Simulation summary

Formula & Space group & Functional & Energy above hull [meV/atom] & Cohesive energy [eV/atom] & States at Fermi level [per eV per atom] & Unenhanced Sommerfeld coefficient [mJ/(mol K²)] & Density [g/cm³] & Formation energy with spin-orbit coupling [eV/atom] \\
\hline
rhombohedral BaPtZn$_2$ & R3m & r2SCAN meta-GGA & 2 & 3.26 & 0.56 & 5.32 & 7.95 & -0.581 \\
monoclinic NiRhIr & C2/m & r2SCAN meta-GGA & 49 & 5.71 & 1.30 & 9.21 & 15.11 & 0.017 \\